Calculated properties

Formula; Symmetry; Functional; Calculated energy gap [eV]
Rb2SnSeS2; C2/m; r2SCAN+rVV10; 2.42